crystal  space group  system  lab value  functional  remark  result
a-Hf18.18Si18.18N18.18O45.45  -  Zr_Hf center, averaged over sites  -  hybrid DFT (HSE06)  this method missed its lab check in oxides; a learned potential made the glass; only 1 of 6 sites gave a value  vertical level above valence band (charge 0 to -1) 4.48 eV; vertical level below conduction band (charge 0 to -1) -0.17 eV
La2NiAu  P21/m, monoclinic  -  -  DFT (r2SCAN)  -  mean Bader basin volume (La) 24.0 Å³; mean Bader basin volume (Ni) 23.3 Å³; mean Bader basin volume (Au) 30.7 Å³
Hg3AsSe4I  P63mc, hexagonal  temp. 300 K  -  r2SCAN+rVV10  -  cubic forces at classical thermal displacements percent of harmonic 21; four phonon percent of heat carrying phonons scattering 36; tunnelling percent of conductivity 23
YCuW2O8  P2/c, monoclinic  temp. 300 K  -  DFT (r2SCAN)  -  frequency below which heat is carried in 100 nm grains (50%) 55 cm-1; frequency below which heat is carried in 100 nm grains (90%) 360 cm-1
CsRbGe2F6  Pm, monoclinic  -  -  PET-MAD-S 1.6 (machine-learned potential)  -  lowest optical phonon at the zone centre (negative if imaginary) 24.20 cm⁻¹
Ag2HfBr6  R-3, rhombohedral  -  -  r2SCAN with spin–orbit coupling  -  r2SCAN gap with the coupling 2.66 eV
IrCo5  Cm, monoclinic  (010) surface, thickness t = 6.4 Å  -  DFT (r2SCAN)  -  density of states within about 0.2 eV of the Fermi level 0.734 states/eV per atom; spin polarisation near the Fermi level -66.76 %; largest spin moment on one atom 2.109 μB
GaAl2VO6  R3  -  -  hybrid DFT (HSE06)  -  sizes of the largest moments within atomic spheres (V) 1.53 μB
BaRh2Si9  C2/c  B on Si's site, site 4e at 0 0.75 0.25  -  r2SCAN with HSE06 band edges  -  transition level above valence band (0/-1) 0.00 eV; transition level below conduction band (0/-1) 0.34 eV
Sc3C2Ge  P63/mmc, hexagonal  -  -  DFT (PBEsol)  -  volume 15.1 Å³ per atom
body-centered tetragonal lithium boron nitride  -  -  Li3BN2 (α, tetragonal, P42212): density 1.747 g/cm³ (calculated from X-ray cell)  DFT (r2SCAN)  -  shear modulus 45.3 GPa; Young's modulus 113 GPa; Poisson ratio 0.24; density 1.79 g/cm³; hydrostatic bulk modulus 69.8 GPa; universal anisotropy index 0.23
Ta2WMo  Fm-3m, cubic  -  -  DFT (r2SCAN)  -  states at Fermi level with spin-orbit coupling 0.73 per eV per atom
Sr2Pd4PtSn3  P-4m2, tetragonal  -  -  DFT (r2SCAN)  -  volume 22.3 Å³ per atom
Mg2VN3  C2/c  (20-1) surface, ending in Mg2VN3 over Mg2VN3  -  DFT (r2SCAN)  -  tensile surface stress averaged over directions 2.4 N/m
WFe3Ir4  C2/m  -  -  DFT (r2SCAN)  -  resistivity times mean free path along worst axis 16.1 ×10⁻¹⁶ Ω m²; spin polarisation of current 32 %
Tl2SCl6  Immm, orthorhombic  -  -  DFT (r2SCAN)  without LO-TO splitting  highest zone-center phonon 332 cm⁻¹